Calculated properties

[r²SCAN+rVV10 with HSE06 band edges] CaO2(001) (I4/mmm)/SrSe(100) (Fm-3m): band offset VBM(CaO2) − VBM(SrSe) = -1.53 eV, band offset CBM(CaO2) − CBM(SrSe) = 0.644 eV
[PBEsol] ordered HfAuIn0.5Ga0.5 (R3m), (2,2) superlattice: cell volume per atom = 20.7 Å^3/atom
[r2SCAN] ZnSiAsP (I212121): maximum polar LO phonon wavenumber = 480 1/cm
[r2SCAN] La2Rh3AuSb4 (P-4m2): real part of the dielectric function at 633 nm = 3.6, imaginary permittivity ε″ at 633 nm = 13
[r²SCAN+rVV10] yttrium triiodide (R-3): hole effective mass mh* in the (001) plane = 2.5 m0, hole effective mass along [001] = 0.50 m0
[r²SCAN+rVV10] BaYAgSe2S (Cmcm), temp. 600 K: median free path of the heat carriers = 14 nm, median group velocity vg of the heat carriers = 2.0 km s⁻¹, median lifetime of the phonons responsible for heat conduction = 6.3 ps
[HSE06 + spin-orbit coupling] Cu2MgSiSe2S2 (Fmm2), hole transport: Seebeck coefficient at 300 K and a carrier concentration of 1e+18 cm⁻³ = 494 uV/K, Seebeck coefficient at 300 K and a carrier concentration of 1e+19 cm⁻³ = 302 uV/K, Seebeck coefficient at 300 K and a carrier concentration of 1e+20 cm⁻³ = 155 uV/K, Seebeck coefficient at 300 K and a carrier concentration of 1e+21 cm⁻³ = 94 uV/K
[r2SCAN] CaLaAgSi3 (Fmmm): wavelength of the dip in reflectivity = 650 nm, reflectivity at the dip = 38 %
[r2SCAN] Zr6ZnC4 (Cmcm): bulk modulus = 172 GPa
[r2SCAN] Fe3RhPt12 (P4/mmm): unsigned on-site spin magnetic moment (Fe, w/ SOC) = 3.55 μ_B, unsigned on-site spin magnetic moment (Rh, w/ SOC) = 0.29 μ_B, net spin moment with SOC = 0.60 μB per formula unit
[r²SCAN+rVV10] amorphous silicon niobium lanthanum oxide (Si0.68Nb0.27La0.05O2.11) (remark: a learned potential made the glass; the cells have voids; this method failed its lab check; its conductivities tend to be low): vibrational thermal conductivity at 100 K in the Allen–Feldman model = 0.364 W/m-K, vibrational thermal conductivity at 150 K in the Allen–Feldman model = 0.482 W/m-K, vibrational thermal conductivity at 200 K in the Allen–Feldman model = 0.562 W/m-K, vibrational thermal conductivity at 250 K in the Allen–Feldman model = 0.621 W/m-K, vibrational thermal conductivity at 400 K in the Allen–Feldman model = 0.730 W/m-K, vibrational thermal conductivity at 500 K in the Allen–Feldman model = 0.771 W/m-K
[r2SCAN] Sc2CSb (R-3m): unscreened intraband plasma energy = 4.52 eV, smallest principal value of unscreened ħω_p = 1.42 eV, lowest plasmon energy ħω_pl = 13.92 eV, −ε1/ε2 at 633 nm = 0.07, αs (opaque sample) = 44 %
[r2SCAN] ordered CdSn0.5Si0.5As2 (I-42m), under uniaxial strain of +3.6% in the [100] direction: calculated Eg = 0.00 eV
[r2SCAN] Sr5InGa4 (P4/mmm): ΔHf = -0.42 eV per atom
[r2SCAN] Pd2Ag3Au6 (C2/m): lightness (L*) = 81, CIE 1976 a* coordinate = 2, CIELAB yellow-blue coordinate b* = 7, chroma C* = 8
[r²SCAN+rVV10] PuP2O6F2 (C2/m): unsigned on-site spin magnetic moment (Pu, w/ SOC) = 3.39 μ_B, net spin moment with SOC = 3.85 μB per formula unit
[dielectric-dependent PBE0] amorphous Y0.7Zr0.3O1.65 on a 4H-SiC substrate (remark: a learned potential made the glass): calculated insulator bandgap Eg = 6.030 eV
[HSE06] NaAcS2 (R-3m): calculated minimum direct band gap = 3.96 eV, calculated band-gap energy (incl. SOC) = 3.59 eV
[r2SCAN] Ca2Zn (I4/mmm): bulk modulus = 27 GPa
[PET-MAD-S 1.6 (machine-learned potential)] ordered NbAs0.25P0.75 (Pmm2), under biaxial strain of -3% in the (001) plane: strain energy per atom = 29.79 meV per atom, mean in-plane stress (negative in compression) = -10.22 GPa
[r2SCAN] Y4CO2N (I4/mmm): cell volume per atom = 14.7 Å^3/atom
[r2SCAN] Pt3In (Cmmm): electron-phonon coupling constant λ = 0.238, 300 K electron mean free path = 11.09 nm
[PET-OMat-S (machine-learned potential)] Zr3NbGa2C2 (P3m1): frequency of the lowest Γ-point optical mode (negative values denote imaginary frequencies) = 67.65 1/cm
[r2SCAN] Mg2HgZn2Se5 (R3m): frequency of the lowest Γ-point optical mode (negative values denote imaginary frequencies) = 20.78 1/cm
[r2SCAN] PdPt9 (P-6m2) (remark: the magnetic order is undecided): net spin moment = 0.19 Bohr magnetons per atom
[r²SCAN+U] Sr3Fe2GeO9 (P-3m1) (remark: metallic, and in good metals electrons carry most of the heat): Pugh's ratio B/G = 1.50, longitudinal sound velocity = 7.27 km s⁻¹, speed of sound (transverse waves) = 4.32 km s⁻¹, mean sound speed = 4.78 km s⁻¹, Debye temperature = 634 K, minimum phonon thermal conductivity = 1.8 W/m-K
[r2SCAN] Ni5Pt3 (P2/m): crystal density = 14.46 g cm⁻³, E_hull (compound itself excluded from the hull) = 14 meV per atom, E_coh = 5.14 eV per atom, electronic DOS g(EF) = 0.85 per eV per atom
[r2SCAN] barium monoferrite (I41/a): crystal density = 5.46 g cm⁻³, E_hull (compound itself excluded from the hull) = 210 meV per atom, E_coh = 5.22 eV per atom [expt.: BaFe2O4 (hexagonal, P63/mmc): density 4.78 g/cm³ (298 K, X-ray)]
[HSE06] Ti3Mo2 (R-3m): calculated Eg = 0.00 eV
[r²SCAN+D3(BJ)] Mg2SeI2 (P-3m1): frequency of the lowest Γ-point optical mode (negative values denote imaginary frequencies) = 49.02 1/cm, κl,avg (300 K) = 2.429 W/m-K, phonon thermal conductivity κph in the plane normal to c at 300 K = 3.338 W/m-K, directionally averaged lattice thermal conductivity at 300 K without isotope scattering = 2.436 W/m-K
[r2SCAN] La2Rh3Al5 (Ibam): optical absorption per unit volume of a small spherical particle in water between 400 and 700 nm = 17 μm²/μm³, optical absorption per unit volume of a small spherical particle in water between 700 and 1350 nm = 6.0 μm²/μm³
[r2SCAN] Sr2Zn4GaSn3 (P-4m2): unsigned quadrupole coupling constant (QCC) of Ga = 35.0 MHz, Ga NQR frequency ν_NQR (highest line) = 17.5 MHz